| formula | symmetry | system | method | energy of a vacancy of O with the RPA's correction [eV] |
|---|---|---|---|---|
| monoclinic Yb2ScTaO6 | P21/c | neutral v_{O} defect | r2SCAN with the RPA's correction | 6.65 |